1. Bi₂In₄S₉ (No. 165), electron self-trapping: r²SCAN (remark: no self-trapped carrier was found) energy gain of the trapped state over the delocalized state 0.00 eV
2. Ti₂O(PO₄)₂ (No. 2), electron self-trapping: r²SCAN energy gain of the trapped state over the delocalized state 0.74 eV, energy level below the conduction band minimum 1.62 eV, distortion energy E_dist 0.88 eV, hopping activation energy E_a 0.23 eV
3. AgNb₃O₈ (No. 72), electron self-trapping: r²SCAN (remark: no self-trapped carrier was found) energy gain of the trapped state over the delocalized state 0.00 eV
4. Ba10Bi7Sb3O30 (P-1), self-trapped hole: r²SCAN (remark: no self-trapped carrier was found) energy gain of the trapped state over the delocalized state 0.00 eV
5. ordered Cd₀.₅Zn₀.₅GeP₂ (No. 82), electron self-trapping: r²SCAN (remark: no self-trapped carrier was found) energy gain of the trapped state over the delocalized state 0.00 eV
6. Ga4AsP3 (P-43m), self-trapped hole: r²SCAN (remark: no self-trapped carrier was found) energy gain of the trapped state over the delocalized state 0.00 eV
7. Sr₂YAg₅S₆ (No. 12), electron self-trapping: r²SCAN (remark: no self-trapped carrier was found) energy gain of the trapped state over the delocalized state 0.00 eV
8. La₃BO₃N₂ (No. 62), self-trapped hole (STH): r²SCAN energy gain of the trapped state over the delocalized state 0.38 eV, energy level above the valence band maximum 1.18 eV, distortion energy E_dist 0.80 eV
9. BaNb₂O₆ (barium metaniobate) (No. 55), electron self-trapping: r²SCAN energy gain of the trapped state over the delocalized state 0.20 eV, energy level below the conduction band minimum 0.98 eV, distortion energy E_dist 0.78 eV
10. orthorhombic zinc monoantimonide, electron self-trapping: r²SCAN (remark: no self-trapped carrier was found) energy gain of the trapped state over the delocalized state 0.00 eV
11. Sc₂(SeO₃)₃ (scandium selenite) (No. 176), self-trapped hole (STH): r²SCAN energy gain of the trapped state over the delocalized state 0.82 eV, energy level above the valence band maximum 2.14 eV, distortion energy E_dist 1.32 eV, hopping activation energy E_a 0.36 eV
12. Y₃InO₆ (No. 148), electron self-trapping: r²SCAN energy gain of the trapped state over the delocalized state 0.18 eV, energy level below the conduction band minimum 1.53 eV, distortion energy E_dist 1.35 eV